Computed values

Calculations on C₂H₁₄N₆O₆P₂Zn [Fdd2, #43] with r2SCAN+rVV10 yield a hole mass (along c) of 5.8 m_e, a hole mass (along b) of 6.2 m_e and a hole mass (along a) of 8.4 m_e.
Calculations on Cs₂NpO₂Se₂ [C2/m, #12] with r2SCAN+rVV10 yield a hole mass (at 17° from a) of 2.3 m_e, a hole mass (along b) of 4.5 m_e and a hole mass (at 17° from the normal to the ab plane) of 6.2 m_e.
With r2SCAN, we obtain for LiY₂IrO₆ [P2₁/c, #14] a hole mass (at 16° from [10−1]) of 3.5 m_e and a hole mass (at 19° from [101]) of 13 m_e.
With r2SCAN, we obtain for SiO2 [P-1] a hole mass (at 11° from a) of 3.8 m_e and a hole mass (at 16° from c) of 25 m_e.